Computed values

According to GGA-PBEsol, Na4AuIBrCl (P2/m) has a conventional cell volume (8 atoms) of 213.4 Å³. According to GGA-PBEsol, LuSc2CuO6 (P-1) has a unit cell volume (10 atoms) of 111.6 Å³. At the GGA-PBEsol level, KLiBi2O6 (R32) shows a volume of the conventional unit cell (hexagonal axes) of 407.8 Å³ and a number of formula units Z of 3. At the GGA-PBE level, body-centered cubic Ni shows a unit-cell volume (2 atoms) of 22.04 Å³. At the PBE+D3 level, A15 Nb3Pb (Pm-3n) shows a unit cell volume (Z = 2) of 149.3 Å³. At the SevenNet-l3i5 (machine-learned potential) level, PbO2 (Pnma) shows a unit cell volume of 168.2 Å³ and a number of atoms in the cell of 12. At the MACE-MPA-0 (machine-learned potential) level, SiGe3C4 (Pm-3m) shows a unit cell volume (8 atoms) of 83.38 Å³. At the DFT-LDA level, Sr2LaNbO6 (Amm2, no. 38) shows a unit cell volume of 334.4 Å³, a number of formula units Z of 2 and a volume per atom of 16.72 Å³. At the GGA-PBE level, HfZrO4 (P-4m2, no. 115) shows a unit cell volume (6 atoms) of 68.31 Å³. At the GGA-PBE level, La3Si2 (P4/mbm, no. 127) shows a conventional cell volume of 279.6 Å³ and a number of formula units Z of 2. At the r²SCAN+D4 level, Se2Br2·H2O (P-1) shows a cell volume (14 atoms) of 301.6 Å³. According to r2SCAN meta-GGA, Zr2TaGe2 (P4/mbm, no. 127) has a cell volume (Z = 2) of 183.7 Å³ and a volume per atom of 18.37 Å³. At the r2SCAN meta-GGA level, LaMnRuO6 (P312) shows a unit-cell volume of 115.3 Å³ and a number of atoms in the cell of 9. According to r²SCAN+rVV10, Ti2OsAu2 (I4/mmm) has a unit cell volume (10 atoms) of 156.9 Å³ and a volume per atom of 15.69 Å³. At the MACE-MPA-0 (machine-learned potential) level, BaSr2Ga3Sn3H3 (R3, no. 146) shows a unit cell volume (hexagonal axes, 36 atoms) of 819.4 Å³. According to r2SCAN meta-GGA, V3B4 (Immm) has a unit cell volume (Z = 2) of 118.2 Å³. At the GGA-PBEsol level, Sr4Cu3NiGe2Si2 (Fmm2) shows a unit cell volume of 1016 Å³, a number of formula units Z of 4 and a volume per atom of 21.16 Å³. At the MACE-MPA-0 (machine-learned potential) level, Ir3Ni5 (Cmmm, no. 65) shows a volume of the conventional unit cell of 198.5 Å³ and a number of atoms in the cell of 16. According to revPBE, IrNi2CuAl2 (P-4m2) has a unit cell volume of 93.84 Å³, a number of formula units Z of 1 and a volume per atom of 15.64 Å³. According to r²SCAN+rVV10, RuSb2As2 (P2_1/c, no. 14) has a conventional cell volume of 219.7 Å³ and a number of atoms in the cell of 10. According to r2SCAN meta-GGA, VCrMnGe (F-43m, no. 216) has a unit cell volume of 197.8 Å³ and a number of formula units Z of 4. According to HSE06 hybrid DFT, CsRb3Gd4Se8 (R-3m, no. 166) has a unit cell volume (hexagonal axes) of 1538 Å³, a number of atoms in the cell of 48 and a volume per atom of 32.04 Å³. According to r2SCAN meta-GGA, KDy3S4 (P6_3/mmc, no. 194) has a volume of the conventional unit cell (Z = 2) of 370.4 Å³. At the GGA-PBEsol level, Rh3Zn2Bi (P-3m1, no. 164) shows a conventional cell volume of 90.82 Å³, a number of atoms in the cell of 6 and a volume per atom of 15.14 Å³.